Compound  Symmetry  Method  Elastic stiffness constant C11 [GPa]  Elastic stiffness constant C12 [GPa]  Elastic stiffness constant C13 [GPa]  Elastic stiffness constant C22 [GPa]  Elastic stiffness constant C23 [GPa]  Elastic stiffness constant C33 [GPa]
orthorhombic Ag3 Er3 Ga8  Immm, No. 71  r²SCAN  148  77.2  62.6  146  55.5  143